Compound  Symmetry  Functional  Zirconium 4d occupation number per atom  Occupied Zr 4d band centre relative to E_F [eV]  Iodine 5p occupation number per atom  Occupied I 5p band centre relative to E_F [eV]  Bromine 4p occupation number per atom  Occupied Br 4p band centre relative to E_F [eV]
BrI2Zr  Cmcm  r2SCAN+rVV10  2.8  -3.90  5.2  -4.02  5.3  -4.92